Simulation summary

## cubic Pb3Y (Pm-3m)
vdW-DF-cx results
unit cell volume (4 atoms): 113.4 Å³
volume per atom: 28.36 Å³

## orthorhombic AuCoLaZr (Amm2)
PW91 results
unit cell volume (Z = 2): 172.2 Å³

## monoclinic GeNiSiV (Pm)
SevenNet-0 (machine-learned potential) results
unit cell volume: 111.2 Å³
number of formula units Z: 2

## monoclinic Br4GaIn2Na (P2/m)
PBEsol results
unit cell volume: 246.7 Å³
number of formula units Z: 1
volume per atom: 30.83 Å³

## MgAu2AgAl2 (P-3m1)
N12 results
unit cell volume: 100.4 Å³
number of atoms in the cell: 6
volume per atom: 16.74 Å³

## monoclinic CuNiPt10 (P2/m)
HSE06 results
unit cell volume: 178.9 Å³
number of formula units Z: 1

## LaRu2Si2 (I4/mmm)
PBE results
unit cell volume (Z = 2): 181.0 Å³
volume per atom: 18.10 Å³

## orthorhombic CuGeIrS4 (Imma)
SOGGA results
unit cell volume (Z = 4): 472.2 Å³

## Ba2SrSn3O9 (P4/mmm)
rSCAN results
unit cell volume (15 atoms): 207.1 Å³

## VWPt6 (P-6m2)
mBEEF results
unit cell volume (8 atoms): 115.4 Å³

## monoclinic GeHfO5Sr (C2/c)
r²SCAN results
unit cell volume (32 atoms): 447.4 Å³

## diyttrium carbide electride (R-3m)
PET-OMAD-S (machine-learned potential) results
unit cell volume (hexagonal axes): 200.2 Å³
number of atoms in the cell: 9
volume per atom: 22.24 Å³